Simulation summary

1. GaAlNAs [Pmm2]: PBE cell volume 66.19 Å³, number of atoms in the cell 4
2. Co₃NiSiGe [Pmn2₁]: MACE-MPA-0 (machine-learned potential) unit cell volume 133.8 Å³, number of formula units Z 2
3. K₄NiPdSe₄ [C2/m]: MACE-MPA-0 (machine-learned potential) unit-cell volume 550.6 Å³, number of formula units Z 2
4. LaAu4In [F-43m]: r2SCAN cell volume (Z = 4) 509.9 Å³, volume per atom 21.25 Å³